Computed values

MgBeF4 (space group #12) by r²SCAN => conventional cell volume (Z = 4) 363.8 Å³
YMg2Pd9 (space group #123) by r²SCAN => conventional cell volume (12 atoms) 190.6 Å³
3C-GaP by PET-OMat-S+D3(BJ) (machine-learned potential) => conventional cell volume (Z = 4) 161.4 Å³
thortveitite-type Mn2V2O7 by PBE => conventional cell volume (Z = 2) 278.0 Å³, volume per atom 12.64 Å³
MgO (space group #87) by BEEF-vdW => conventional cell volume 233.0 Å³, number of formula units Z 8
CaCuO2 (space group #11) by r²SCAN => conventional cell volume (Z = 2) 99.28 Å³
SrCaNiF6 (space group #163) by r²SCAN+U => conventional cell volume (Z = 2) 275.4 Å³, volume per atom 15.30 Å³
Ta2Nb2Mo2C3 (space group C2/m) by PET-MAD-S 1.6 (machine-learned potential) => conventional cell volume 241.7 Å³, number of formula units Z 2
Zn2TaN3 (space group #36) by r²SCAN => conventional cell volume (24 atoms) 302.9 Å³, volume per atom 12.62 Å³
LiCuSb (space group P63mc) by PBE+D3(BJ) => conventional cell volume 104.3 Å³, number of atoms in the cell 6
CdO (space group #225) by PET-OMat-S (machine-learned potential) => conventional cell volume 109.5 Å³, number of formula units Z 4
C12H11N3OS (space group #2) by r²SCAN+rVV10 => conventional cell volume 556.6 Å³, number of formula units Z 2
Ba2S3 (space group I41md) by r²SCAN+rVV10 => conventional cell volume (Z = 4) 569.2 Å³, volume per atom 28.46 Å³
Si7C (space group #215) by PBEsol => conventional cell volume (Z = 1) 137.3 Å³
BeGaSiP3 (space group #17) by r²SCAN+rVV10 => conventional cell volume 1279 Å³, number of formula units Z 12, volume per atom 17.76 Å³
HfTi2PdNi3P4 (space group Pm) by HSE06 => conventional cell volume (11 atoms) 154.7 Å³, volume per atom 14.06 Å³